Simulation summary

Crystal, Symmetry, System, Method, Result
BaScNi2Si2, "P4mm, #99", -, HSE, formation energy -0.54 eV/atom
Ba2Mg2GeSi, P-6m2, -, r²SCAN, bulk over shear modulus 1.27; longitudinal sound speed 4.43 km/s; transverse sound speed 2.75 km/s; mean sound speed 3.03 km/s; Debye temperature 288 K; minimum lattice thermal conductivity 0.56 W/(m K)
RbLi6NpO6, "R-3m, #166", -, r²SCAN+U, computed band gap 1.79 eV
AgInGa5, "P4/mmm, #123", -, r²SCAN, formation energy 0.11 eV/atom
hexagonal GaS (0001) covered by W (111) (Pm-3n), -, -, r²SCAN+rVV10, shortest distance across 2.43 Å; interface dipole 0.03 eV
nickel sulfate, "P21/m, #11", 600 K, r²SCAN+U+rVV10, cubic forces at classical thermal displacements percent of harmonic 18; four phonon percent of heat carrying phonons scattering 17; tunnelling percent of conductivity 11
TiNi4Rh, "P6/mmm, #191", -, r²SCAN, resistivity times mean free path along worst axis 16.9 ×10⁻¹⁶ Ω m²; spin polarisation of current -17 %
SrMg2ZnIn4, "R-3m, #166", -, r²SCAN, plasma frequency 4.38 eV; rms Fermi velocity 7.70 ×10⁵ m/s; resistivity times mean free path 21.2 ×10⁻¹⁶ Ω m²; lowest plasma frequency 3.34 eV; highest plasma frequency 4.82 eV; resistivity times mean free path along best axis 18.2 ×10⁻¹⁶ Ω m²
Rb2Cu2NpTe4, "C2/m, #12", -, r²SCAN+rVV10 shifted to the HSE06 gap, computed onset above band gap 0.21 eV; onset of direct absorption at 10 per μm 1.62 eV; direct absorption at 589 nm 12 per μm; efficiency of an ideal solar cell 0.5 μm thick by direct absorption 15.2 %
NaTlReF6, "P-31c, #163", -, r²SCAN shifted to the HSE06 gap, onset of direct absorption at 1 per μm 4.16 eV; computed onset above band gap 0.02 eV; onset of direct absorption at 10 per μm 6.62 eV; direct absorption at 589 nm 0.00 per μm; efficiency of an ideal solar cell 0.5 μm thick by direct absorption 0.0 %
C12H24Cl4CuN6O8S2, "P-1, #2", -, r²SCAN+rVV10, "electrons per atom (filled shells, C 2p) 2.6; band centre from the valence band top (filled shells, C 2p) -5.48 eV; electrons per atom (filled shells, O 2p) 4.9; band centre from the valence band top (filled shells, O 2p) -4.48 eV; electrons per atom (filled shells, S 3p) 1.3; band centre from the valence band top (filled shells, S 3p) -7.53 eV"
BaCuSeF, "P4/nmm, #129", -, r²SCAN+SOC, "undoped conductivity over relaxation time (a, 900 K) 0.00031 ×10¹⁸ per Ω m s; undoped conductivity over relaxation time (c, 900 K) 5.9e-05 ×10¹⁸ per Ω m s"
CoCuBe4, "F-43m, #216", -, GGA-PBEsol, shear modulus 105 GPa; Young's modulus 260 GPa
HfZr2IrAg2Al3, "Amm2, #38", -, r²SCAN, shear modulus 59.5 GPa; Young's modulus 156 GPa; Poisson ratio 0.31; density 8.64 g/cm³; hydrostatic bulk modulus 136 GPa; universal anisotropy index 0.70
dicalcium cuprate, "Immm, #71", under uniaxial strain of -1% in the [100] direction, GGA-PBEsol, lowest optical phonon at the zone centre (negative if imaginary) 162.3 cm⁻¹
"tetragonal YSi2 (001) covered by orthorhombic ZrPtGe (001), lattice match 2", -, -, r²SCAN+rVV10, work of separation 3.49 J/m²; shortest distance across 2.31 Å; contact potential 0.240 eV